r²SCAN gives LiInW2O8 [C2/c] a vib. free energy (50 K) of 72 meV atom⁻¹, a vib. free energy (100 K) of 71 meV atom⁻¹, a vib. free energy (200 K) of 62 meV atom⁻¹, a vib. free energy (298 K) of 46 meV atom⁻¹, a vib. free energy (600 K) of -38 meV atom⁻¹ and a vib. free energy (1000 K) of -203 meV atom⁻¹.

r2SCAN+rVV10 predicts that the V (110)/fluorite-type PbF2 (111) interface (remark: this method failed a lab check: a work of adhesion's change between two substrates) has a W_sep of 1.90 J/m^2, a work of adhesion Wad (at most 2γ_metal) of 1.90 J/m^2 and a wetting angle of 111 °.